Within DFT-r2SCAN, Ni3GaAl (space group C2/m) is found to have an atomic volume of 12 Å³ per atom.